Simulation summary

r²SCAN gives V3O4 (space group I4_132, #214) (element: Li) an average binding energy of interstitial Li of 1.78 eV, an average lithium insertion voltage of 1.78 V, a volume expansion upon Li insertion of 1.8 %, an incorporated Li content x (atoms/f.u.) of 0.75 and an energy above competing phases after full Li insertion of 28 meV atom⁻¹.